DFT results

According to DFT (r2SCAN), MnFeCo2P2 [Pmc21] has a g(EF) of 0.19 per eV per atom.

According to DFT (r2SCAN), CaCuSn [P-6m2] has a g(EF) of 0.26 per eV per atom.

According to DFT (r2SCAN), CaPdZnGa2 [I-4m2] has a g(EF) of 0.44 per eV per atom.

According to DFT (r2SCAN), Sc2NiP2 [P6_3/mmc] has a g(EF) of 0.35 per eV per atom.

According to DFT (r2SCAN), LaYIrZn [F-43m] has a g(EF) of 0.49 per eV per atom.

At the DFT (r2SCAN) level, Sr2NiPtIn4 [Amm2] shows a g(EF) of 0.42 per eV per atom.

According to DFT (r2SCAN), Ba3Zn2Si4 [C2/m] has a g(EF) of 0.24 per eV per atom.

According to r2SCAN+rVV10, As4Te3 [R-3m] has a g(EF) of 0.054 per eV per atom.

At the r2SCAN+rVV10 level, SrIn3Bi2 [C2/m] shows a g(EF) of 0.29 per eV per atom.

According to DFT (r2SCAN), TiRuIrPt [Pmmm] has a g(EF) of 0.78 per eV per atom.

At the DFT (r2SCAN) level, Ta6GaSb [Pm-3] shows a g(EF) of 1.27 per eV per atom.

According to r2SCAN+rVV10, Ba4GaAs4 [P42/nmc] has a g(EF) of 0.75 per eV per atom.

At the DFT (r2SCAN) level, LaCuSi2 [Cmcm] shows a g(EF) of 0.26 per eV per atom.

According to DFT (r2SCAN), Pt4Cu3Ge [I4/mmm] has a g(EF) of 0.34 per eV per atom.

According to DFT (r2SCAN), Cu7Zn2Ga2 [Imm2] has a g(EF) of 0.25 per eV per atom.

At the DFT (r2SCAN) level, Th6Mg23 [Fm-3m] shows a g(EF) of 0.73 per eV per atom.

At the DFT (r2SCAN) level, SrCa3Mg [Pm-3m] shows a g(EF) of 0.99 per eV per atom.

At the DFT (r2SCAN) level, Zr2Co3Ga5 [Ibam] shows a g(EF) of 0.31 per eV per atom.

At the DFT (r2SCAN) level, TiV5Mo6 [Immm] shows a g(EF) of 0.88 per eV per atom.

According to DFT (r2SCAN), Pr3Os [Pnma] has a g(EF) of 0.93 per eV per atom.

At the r2SCAN+rVV10 level, Y4GeBi2Se [P2/m] shows a g(EF) of 0.14 per eV per atom.

At the DFT (r2SCAN) level, BaAg2Ga3 [Cmcm] shows a g(EF) of 0.26 per eV per atom.

According to DFT (r2SCAN), 6H-BaRuO3 [P63/mmc] has a g(EF) of 0.24 per eV per atom.

According to DFT (r2SCAN), Sc3MgN [C2/m] has a g(EF) of 0.53 per eV per atom.

At the DFT (r2SCAN) level, WCoRu2 [P4/mmm] shows a g(EF) of 0.76 per eV per atom.

At the DFT (r2SCAN) level, ScRh3B2 [P6/mmm] shows a g(EF) of 0.33 per eV per atom.

According to DFT (r2SCAN), Sc3Cu3GeSi2 [P-62m] has a g(EF) of 0.17 per eV per atom.

According to DFT (r2SCAN), Nb3Ga2N [P4_132] has a g(EF) of 0.34 per eV per atom.

According to DFT (r2SCAN), Ca2Pt4Zn3Ge [P-4m2] has a g(EF) of 0.34 per eV per atom.

At the DFT (r2SCAN) level, TiMn2GaC2 [P63/mmc] shows a g(EF) of 0.40 per eV per atom.

According to DFT (r2SCAN), CaMg2Al2 [I4/mmm] has a g(EF) of 0.47 per eV per atom.

At the DFT (r2SCAN) level, Ti12ZnIn3 [P4/mmm] shows a g(EF) of 0.62 per eV per atom.